BaGe2O5 (space group C2/m)
functional: GGA-PBEsol
cell volume V (Z = 6): 591.5 Å³

Ga3SbSe2Br2 (space group Imm2)
functional: HSE
cell volume V (16 atoms): 531.5 Å³

MnNF (space group Pmn21)
functional: r²SCAN
cell volume V: 59.83 Å³
number of formula units Z: 2

CrSn2 (space group Fddd)
functional: PET-OMat-S (machine-learned potential)
remark: not the ground state; doubtful: it relaxed to a cell whose proportions differ from the given one's by over 8%
cell volume V (24 atoms): 504.7 Å³

Rb2Li4PSb (space group Pmm2)
functional: HSE
cell volume V: 211.1 Å³
number of atoms in the cell: 8

Sr2TeBrCl (space group P3m1)
functional: rVV10
cell volume V (Z = 1): 170.0 Å³
volume per atom: 33.99 Å³

FrTe2O6 (space group R-3m)
functional: r²SCAN
cell volume V (hexagonal axes, 54 atoms): 858.6 Å³

Ti3C2O (space group C2/m)
functional: r²SCAN
cell volume V (Z = 4): 240.5 Å³

SnTiHf4C4 (space group P63mc)
functional: r²SCAN
cell volume V: 279.8 Å³
number of atoms in the cell: 20
volume per atom: 13.99 Å³

Mo3NaSe3 (space group P63/m)
functional: r²SCAN+rVV10
cell volume V: 289.7 Å³
number of formula units Z: 2

Ta2LaAgO7 (space group P4/mmm)
functional: MACE-MPA-0+D3(BJ) (machine-learned potential)
cell volume V (11 atoms): 163.6 Å³

PtMo5 (space group Cmmm)
functional: r²SCAN
cell volume V (12 atoms): 187.0 Å³

BiOF (space group R-3m)
functional: vdW-DF3-opt2
cell volume V (hexagonal axes): 278.3 Å³
number of atoms in the cell: 18

ZnRh4Ge2 (space group P4/mmm)
functional: r²SCAN
cell volume V (Z = 1): 100.1 Å³

AgFeY2 (space group P4/mmm)
functional: PET-OMat-S (machine-learned potential)
cell volume V (Z = 1): 85.04 Å³

Ru2Al2Cu (space group P4/m)
functional: MS-PBEl
cell volume V (10 atoms): 131.9 Å³
volume per atom: 13.19 Å³

RuGe (space group P6/mmm)
functional: HISS
cell volume V (6 atoms): 96.82 Å³

TiAlScO5 (space group Pnma)
functional: HSE
cell volume V: 360.3 Å³
number of formula units Z: 4

PtLaSi3 (space group I4mm)
functional: GGA-PBEsol
cell volume V (10 atoms): 179.8 Å³

TaSr6O8 (space group Fm-3m)
functional: SOGGA
cell volume V: 1026 Å³
number of atoms in the cell: 60
volume per atom: 17.10 Å³

CaSr5 (space group P4/mmm)
functional: r²SCAN
cell volume V: 321.6 Å³
number of formula units Z: 1

IrScO3 (space group R3c)
functional: r²SCAN
cell volume V (hexagonal axes): 337.5 Å³
number of atoms in the cell: 30

RuMnBa2O6 (space group R-3m)
functional: HSE
cell volume V (hexagonal axes, 90 atoms): 1196 Å³

AlInO3 (space group R3c)
functional: LAK
cell volume V (hexagonal axes, 30 atoms): 311.0 Å³